DFT results

Compound & Space group & Theory & net magnetic moment μ [Bohr magnetons per atom] \\
\hline
CoLiN & Pnma & r²SCAN & 0.00 \\